Simulation summary

With HSE06+D3, we obtain for C7H7BrN2S (P-1) (pressure: 3 GPa) a longest center-to-vertex distance in the Br coordination polyhedron of 1.875 Å and a volume change of -15.32 %.